DFT results

Formula & Symmetry & System & Theory & Remark & Result \\
\hline
monoclinic RbSc$_{5}$Se$_{8}$ & C2/m & - & HSE06 & - & calculated minimum vertical gap between the valence and conduction bands 2.05 eV; calculated SOC-corrected band gap 1.75 eV; calculated smallest direct gap including spin–orbit coupling (SOC) 1.93 eV \\
tetragonal In$_{3}$Sb$_{2}$As & I4/mmm & +1.6% uniaxial deformation along [110], cell otherwise fixed & r²SCAN & - & average nearest-neighbor distance 2.903 Å; shortest In nearest-neighbour distance 2.816 Å; maximum first-shell In–neighbour separation r$_{max}$ 3.131 Å \\
monoclinic Sn$_{2}$Te$_{5}$ & C2/m & - & r2SCAN + spin-orbit coupling & The undoped crystal's own electrons and holes change the coefficient by 10 μV/K or more up to 10¹⁸ per cm³ at 300 K, up to 10¹⁹ at 600 K and up to 10¹⁹ at 900 K, and the second set's often at heavier doping and lower temperature too. Those values hang on the gap, and on giving electrons and holes the same relaxation time. r2SCAN usually makes a gap too narrow. HSE06 gives these bands a gap of 0.32 eV & undoped σ/τ along the least conducting axis at 300 K 0.032 ×10¹⁸ per Ω m s; undoped σ/τ along the least conducting axis at 600 K 0.29 ×10¹⁸ per Ω m s; undoped σ/τ along the least conducting axis at 900 K 0.90 ×10¹⁸ per Ω m s \\
monoclinic Sb$_{2}$F$_{7}$ & P2$_{1}$/m & (10-1) facet & r2SCAN+rVV10 & - & surface energy γ 0.3 J/m² \\
cubic Ba$_{2}$SrSeO$_{6}$ & Fm-3m & substitutional Li on the Sr site & r2SCAN with HSE06 band edges & - & (-/0) defect level above the top of the valence band 0.89 eV; (-/0) defect level below the bottom of the conduction band 3.67 eV \\
BaSrGeSe4 & P21/m & - & r2SCAN+rVV10 & - & EFG V$_{zz}$ (Ba) 4.25 ×10²¹ V/m²; η of the EFG at Ba 0.64; magnitude of the Ba quadrupole coupling constant 24.3 MHz; Ba NQR frequency ν$_{NQR}$ (highest line) 12.9 MHz; EFG V$_{zz}$ (Sr) -3.32 ×10²¹ V/m²; η of the EFG at Sr 0.89 \\
monoclinic AcHg$_{2}$O & P2$_{1}$/m & (10-3) facet & r²SCAN & - & work function Φ 3.0 eV \\
rhombohedral AlSCl & R3m & +1.6% [11-20] uniaxial strain & r2SCAN+D3(BJ) & - & median optical excitation energy 8.514 eV; ΔE vs. the undeformed cell 1.432 meV/atom; uniaxial stress (tension positive) 1.317 GPa \\